{"compound": "MnCa2N2", "space_group": "C2/m", "method": "r2SCAN shifted to the HSE06 gap", "computed absorption onset energy minus bandgap [eV]": 0.01, "absorption threshold for vertical transitions at α = 10 μm⁻¹ [eV]": 0.68, "direct absorption coefficient at 589 nm [per μm]": 23, "ideal solar cell efficiency for a 0.5 μm thick absorber with direct absorption only [%]": 21.4}